Q: What does HSE06 hybrid DFT give for Cs$_{2}$CoU$_{3}$O$_{12}$ (R$\bar{3}$m)?
A: The size of the largest magnetic moment inside any cobalt atomic sphere is 1.02 μ_B.

Q: What does HSE06 hybrid DFT give for Cs2CoTeO6 (C2/m)?
A: The size of the largest magnetic moment inside any cobalt atomic sphere is 1.08 μ_B.